PBEsol run on WIr4 in I4/m finished: cell volume V = 143.5 Å³, number of formula units Z = 2
r2SCAN run on Ti2Mo2C3P in P63/mmc finished: cell volume V = 179.2 Å³, number of atoms in the cell = 16, volume per atom = 11.20 Å³